DFT results

With r2SCAN, we obtain for Pt2In14Ga3O8F15 [#148] a mean onsite force constant of the platinum atoms of 308 N/m, a mean onsite force constant of the indium atoms of 159 N/m, a mean onsite force constant of the gallium atoms of 343 N/m, a mean onsite force constant of the oxygen atoms of 191 N/m and a mean onsite force constant of the fluorine atoms of 94 N/m.
With r²SCAN+rVV10, we obtain for a LuMg(100)/hexagonal GaN(10-10) junction, coincidence cell 2 a shortest nearest-neighbour distance across the interface of 2.29 angstrom and an interface dipole (ID) of -0.505 eV.
Calculations on Ag7Zn7Fe3GaO3F27 [P3] with r2SCAN yield an energy gain of noncollinear order over the lowest collinear state of 17.7 meV per magnetic atom, an energy lowering due to spin noncollinearity with the structure frozen of 24.3 meV per magnetic atom, an energy gain of noncoplanar order over the lowest coplanar or collinear state of 0.0 meV per magnetic atom, a stabilization energy of the most stable spin configuration found, collinear or not, relative to the trial's own configuration of 17.7 meV per magnetic atom, an angle between moments on the nearest non-collinearly aligned neighbours of 120 deg and a net magnetization per magnetic atom after relaxation of the spin directions of 0.00 μB.
With PBEsol, we obtain for a Mn-for-Ti substitution in cubic strontium titanium trioxide (1 in 8) a net magnetic moment of the simulation cell (spin only) of 3 μB and a maximum local spin moment of 2.325 μB.
With r2SCAN, we obtain for Li3Tb2YSe6 [#12] an electron effective mass along [010] of 0.42 m_e, an electron effective mass along [100] of 0.42 m_e and an effective electron mass along c* of 0.54 m_e.
Calculations on BaGe(BO3)2 [#148] with r2SCAN yield a u_rms of O along c at 298 K of 0.105 angstrom and a √⟨u_⊥c²⟩ of O at 298 K of 0.079 angstrom.
With SCAN, we obtain for NbMoO5 [P4/nmm] (remark: doubtful: it includes the strain energy of another functional's geometry) a formation energy of -2.4 eV/atom.
With r²SCAN+rVV10, we obtain for amorphous Sn80Hf20 oxide (remark: a learned potential made the glass) a density of 7.12 g cm⁻³.
With r2SCAN, we obtain for ScPt2ZnGa2 [P-3m1] a scandium electric field gradient (V_zz) of -1.31 ×10²¹ V/m², an electric field gradient asymmetry η at the scandium nucleus of 0.00, a Sc quadrupolar coupling magnitude of 6.95 MHz, a highest Sc NQR frequency of 1.49 MHz, a zinc electric field gradient (V_zz) of -1.17 ×10²¹ V/m² and an electric field gradient asymmetry η at the zinc nucleus of 0.00.
With r²SCAN with HSE06 band edges, we obtain for Li in an interstitial position in β-beryllium monoxide a photoluminescence linewidth at 300 K for recombination of a valence-band hole with the defect in charge state 0 of 1.18 eV.
Calculations on La3Pd2Cu3 [#63] with r2SCAN yield a density of 7.52 g cm⁻³, a decomposition energy (negative if stable) of 29 meV per atom, a cohesive energy per atom of 4.44 eV/atom and a total density of states (TDOS) at E_F of 0.63 per eV per atom.
With r2SCAN, we obtain for trititanium aluminide (Ti3Al) [#194] a plasma frequency anisotropy ω_p,mid/ω_p,max along the principal axes of 0.54, a solar-weighted absorptance of a planar surface of 41 %, a visible light transmittance of a film 200 nm thick of 0.00 %, a plasmonic FOM (−Re ε/Im ε) at 555 nm of 0.06, an optical reflectance for 555 nm light of 56 % and a reflectance contrast between polarisations at 555 nm of 3 points.
Calculations on SrPt2SbAs [#129] with r2SCAN yield a nearest-neighbour Pt–As distance of 2.54 angstrom, a nearest-neighbour Pt–Sb distance of 2.65 angstrom and a nearest-neighbour Sr–As distance of 3.36 angstrom.
Calculations on Ac2PbAt2 [#166] with r²SCAN+rVV10 yield an E_above_hull of 0.0 meV per atom, a density of 7.83 g cm⁻³ and a formation enthalpy with spin-orbit coupling of -1.161 eV/atom.
Calculations on TaNi [Pm-3m] with EAM (force field) (remark: doubtful: the cell is unstable against strain in DFT) yield a compression modulus of 157 GPa.
Calculations on C16H13N3O5S [P-1] with r²SCAN+rVV10 yield an E_above_hull of 313 meV per atom, a cohesive energy per atom of 5.06 eV/atom and a density of 1.65 g cm⁻³.
Calculations on C10H14O4Pd [#14] with HSE06 yield a calculated E_g (direct) of 3.84 eV and a calculated energy gap including spin-orbit interaction of 3.83 eV.
With r²SCAN+U, we obtain for MgCoF4 [#109] (at 300 K) an intragrain lattice thermal conductivity along a for a grain size of 100 nm of 7.0 W m-1 K-1, a b-axis lattice thermal conductivity of a single 100 nm grain of 7.0 W m-1 K-1 and a grain-interior phonon thermal conductivity parallel to c at 100 nm grain size of 9.4 W m-1 K-1.
Calculations on Zn2In2Ga3 [#12] with r2SCAN yield a C11 of 63.7 GPa, a C12 of 48.0 GPa, a C13 of 56.1 GPa, a C22 of 75.3 GPa, a C23 of 38.4 GPa and a C33 of 66.9 GPa.
Calculations on CaIn6Sn [#123] with r2SCAN yield a spectral extent of optical hyperbolicity of 0.00 eV and an avg. Im ε_inter for λ from 800 to 2500 nm of 78.
With PBEsol, we obtain for Fe3NiCo2 [#65] a magnetization M of 2.0 Bohr magnetons per atom.
Calculations on LiHg2Cl5 [P1] with r²SCAN + SOC yield a VB spin splitting of 3 meV, an α (VB spin splitting) of 0.05 eV Å and a SOC-induced conduction-band spin splitting of 0.00 meV.
Calculations on Cs5AuO2Se [#123] with SCAN+rVV10 yield a formation energy of -1.2 eV/atom.
With r²SCAN+rVV10, we obtain for C11H9F2NO3 [#4] a K/μ of 2.73, a longitudinal sound velocity v_L of 3.61 km/s, a transverse wave speed c_T of 1.79 km/s, an average sound speed v_avg of 2.01 km/s, a θ_D of 283 K and a κ_ph,min of 0.89 W m-1 K-1.
Calculations on Sc6NiSi2 [#189] with r2SCAN yield a volume dependence of the magnetic moment, ∂ln m/∂ln V of -0.27 and an inverse volume compressibility of 83.8 GPa.
Calculations on ordered RbO2I0.25Cl0.75 [#44] (+2% uniaxial strain along [010]) with r2SCAN yield a lattice parameter a of 6.396 angstrom, a unit cell dimension b of 15.98 angstrom, a cell parameter along the c axis of 6.493 angstrom, a density of 3.518 g cm⁻³, an average nearest-neighbour interatomic distance of 1.976 angstrom and a shortest O–neighbor distance in the first coordination shell of 1.574 angstrom.
Calculations on SrMg2N2(0001) surface [#164] (Mg termination above N) with r2SCAN yield a Δz of surface Mg (positive away from the slab center) of 0.00 angstrom.
Calculations on Cu in an interstitial position in Ge33.33O66.67 glass (at.%) (mean over sites) with HSE06 (remark: this method failed its lab check; a learned potential made the glass) yield a transition level ε(2+/1+) measured from the VBM of 1.49 eV, a transition level ε(2+/1+) measured down from the CBM of 3.74 eV, a transition level ε(1+/0) measured from the VBM of 4.63 eV, a transition level ε(1+/0) measured down from the CBM of 0.59 eV, a transition level ε(0/1−) measured from the VBM of 3.99 eV and a transition level ε(0/1−) measured down from the CBM of 1.23 eV.
With r2SCAN, we obtain for Nb15MoO40F [#5] an E_above_hull of 16 meV per atom, a cohesive energy per atom of 6.64 eV/atom and a density of 4.49 g cm⁻³. Experiment gives Nb15MoO40F (C2) a density of 4.48 g/cm³ (directly measured).
Calculations on ordered AgIn0.5Ga0.5Se2 [#121] with r2SCAN yield a density of 5.64 g cm⁻³, a decomposition energy (negative if stable) of 21 meV per atom and a cohesive energy per atom of 3.15 eV/atom.
With r²SCAN with HSE06 band edges, we obtain for a film of Ta2Si on Si(001), with Al segregated at the interface (remark: this method failed its lab check) an electron Schottky barrier of 0.42 eV and a hole Schottky barrier of 0.70 eV.
Calculations on neutral antisite Fe on the Si sublattice (next to 1 Fe and 2 Si) in Fe2Hf3Si4 [#12] (36-atom cell, from the pure elements) with MACE-MPA-0 (machine-learned potential) yield an E_form of 0.7 eV.